First-principles data

Ga2Zn2La2Sr [R-3m] by DFT (r2SCAN) => mean interband ε2 from 800 to 2500 nm 33
NiLaO3 [I4/mcm] by r2SCAN+U => mean interband ε2 from 800 to 2500 nm 6.1
Au2TiSn [P4/mmm] by DFT (r2SCAN) => mean interband ε2 from 800 to 2500 nm 48
Mo4W5 [C2/m] by DFT (r2SCAN) => mean interband ε2 from 800 to 2500 nm 21